formula	symmetry	functional	remark	result
LaAgF₄	P4/mmm	DFT-LDA	-	unit-cell volume 89.19 Å³; number of atoms in the cell 6
AgPdSc	Cmcm	DFT (r2SCAN)	-	conventional cell volume (12 atoms) 211.7 Å³; volume per atom 17.64 Å³
Ga-III	I4/mmm	DFT (r2SCAN)	-	unit cell volume (2 atoms) 35.69 Å³
C₁₀H₈Br₂F₂Sb₂Pt	P1̄	rVV10	-	unit cell volume (Z = 1) 340.3 Å³
TcMo	Pm3̄m	DFT (r2SCAN)	-	unit cell volume 29.98 Å³; number of atoms in the cell 2
Rh₆ZrMg₅	Cmmm	DFT (r2SCAN)	-	volume of the conventional unit cell (24 atoms) 364.8 Å³; volume per atom 15.20 Å³
Al₃NiNb₂	P6₃/mmc	OFR2	-	unit cell volume 175.1 Å³; number of formula units Z 2
ordered In₀.₆Al₀.₄Sb₀.₄As₀.₆	R3m	r²SCAN+D3(BJ)-ATM	-	conventional cell volume (hexagonal axes, 30 atoms) 853.1 Å³
Fe₁₃Tc₃	Amm2	DFT (r2SCAN)	-	cell volume (32 atoms) 389.8 Å³
ordered CaTe₀.₇₅S₀.₂₅	Pm3̄m	optB88-vdW	-	unit cell volume 240.6 Å³; number of atoms in the cell 8
LaTeF	P4/nmm	PET-MAD-S 1.6 (machine-learned potential)	-	volume of the conventional unit cell 142.8 Å³; number of formula units Z 2; volume per atom 23.81 Å³
W	-	DFT (r2SCAN)	-	volume of the unit cell 31.82 Å³; number of atoms in the cell 2; volume per atom 15.91 Å³
MgBr₂	P6₃mc	PET-OMAD-S+D3(BJ) (machine-learned potential)	-	unit cell volume (Z = 2) 148.7 Å³
ordered Zr₀.₂₅Ti₀.₇₅N	Pm3̄m	DFT (r2SCAN)	-	unit cell volume 81.92 Å³; number of atoms in the cell 8
RbNaS	P4/nmm	DFT (PBEsol)	-	unit cell volume (Z = 2) 163.1 Å³
AlTiS₃	Pnma	DFT (r2SCAN)	-	unit cell volume 342.1 Å³; number of formula units Z 4
SnPd₂Rh	P4/mmm	DFT (r2SCAN)	-	cell volume 62.81 Å³; number of formula units Z 1; volume per atom 15.70 Å³
SnLi₄O₄	C2/m	DFT (r2SCAN)	-	cell volume (18 atoms) 194.9 Å³
Pb₃C₁₂ClF₅	P1	DFT (r2SCAN)	-	unit cell volume 294.0 Å³; number of formula units Z 1
Hg3ZnSe2Te2	R3m	DFT (r2SCAN)	-	volume of the conventional unit cell (hexagonal axes) 739.8 Å³; number of formula units Z 3
Cu₉SbAs₂S₁₂	I4̄2m	DFT (r2SCAN)	-	volume of the conventional unit cell 889.4 Å³; number of formula units Z 2; volume per atom 18.53 Å³
Cr₂NiSe₄	Fd3̄m	DFT (r2SCAN)	-	unit cell volume (56 atoms) 1104 Å³; volume per atom 19.71 Å³
LiMg3	P63/mmc	DFT (r2SCAN)	-	volume of the conventional unit cell (Z = 2) 172.3 Å³
WAl3B8	Fmmm	DFT (r2SCAN)	-	unit cell volume (Z = 4) 408.0 Å³
rock-salt TmP	-	MACE-MPA-0 (machine-learned potential)	not the ground state	conventional cell volume 173.9 Å³; number of formula units Z 4
BiAgNb₆	P4/nmm	DFT (r2SCAN)	-	unit-cell volume (Z = 2) 315.4 Å³; volume per atom 19.71 Å³
ZnSe	Cmc21	vdW-DF2	-	volume of the unit cell (Z = 4) 205.3 Å³
MnCa₄O₅	R3̄m	r²SCAN+U	-	conventional cell volume (hexagonal axes) 395.1 Å³; number of formula units Z 3
Ga₂PdSc₃	P4/mmm	PET-OMat-S (machine-learned potential)	-	unit cell volume (Z = 1) 112.5 Å³; volume per atom 18.74 Å³
ordered Li₃Sb₀.₅As₀.₅	Amm2	DFT (PBEsol)	-	unit cell volume 849.6 Å³; number of atoms in the cell 48
Ru₂Sc₄Li	R3̄m	hybrid DFT (HSE06)	-	unit-cell volume (hexagonal axes) 396.2 Å³; number of atoms in the cell 21
PtZrPb₃O₇	I4mm	SevenNet-0 (machine-learned potential)	-	cell volume V 365.1 Å³; number of formula units Z 2